First-principles data

| Compound | Space group | System | Theory | Remark | Electron effective mass m* [m₀] | experiment |
|---|---|---|---|---|---|---|
| PdS2Cl6 | P-1 | - | r²SCAN+rVV10 | - | 1.90 | - |
| Cu2GaAlTe4 | I-4 | - | r²SCAN+rVV10 | - | 0.26 | - |
| CsKSnF4 | I4mm | - | r²SCAN+rVV10 | - | 1.20 | - |
| Fr2O | R-3m | - | r²SCAN+rVV10 | - | 0.26 | - |
| Rb2IBr3 | P42/nmc | - | r²SCAN+rVV10 | - | 0.51 | - |
| AlIn3Ge2S2 | C2 | - | TASK | - | 0.12 | - |
| CdO | P63mc | - | r²SCAN | - | 0.06 | CdO (Fm-3m): electron mass 0.3 m_e |
| Mg7S5Se2 | R-3m | - | LDA | - | 0.31 | - |
| InGaAl3Sb5 | Cm | (001) in-plane biaxial strain of -0.8% | GAM | doubtful: the gap is so narrow that the bands may be inverted | 0.03 | - |
| C2H6Hg2O6S2 | C2/c | under an applied pressure of 6 GPa | LDA | - | 0.72 | - |
| ZnCoON | P4/nmm | - | r²SCAN | - | 2.80 | - |
| C6HI2N3O6 | C2 | - | rMGGAC | doubtful | 4.42 | - |
| Ga2AlN2P | Cm | - | HSE | - | 0.35 | - |
| thortveitite-type Sc2Si2O7 | - | - | GGA-PBEsol | - | 1.91 | - |
| NaLiB2C2 | P-3m1 | superlattice with 1/1 periodicity | GGA-PBEsol | - | 0.41 | - |
| EuH2 | Pnma | - | r²SCAN | - | 0.87 | - |
| Rb2LaYSe4 | P2/m | - | r²SCAN+rVV10 | - | 0.63 | - |
| BaSeBr | Immm | - | M11-L | - | 0.60 | - |
| NiV(PO4)2 | P21/m | - | r²SCAN+U | - | 29.00 | - |
| C6H14O5 | C2 | under an applied pressure of 3 GPa | rVV10 | doubtful | 3.29 | - |
| Na2GeO3 | Cmc21 | - | LDA | - | 0.41 | - |
| CsK2BiF6 | R3 | - | GGA-PBEsol | - | 1.43 | - |
| CsSnSb | P63mc | - | r²SCAN+rVV10 | - | 0.15 | - |
| NiSnTeO6 | P-31c | - | r²SCAN+U | - | 0.27 | - |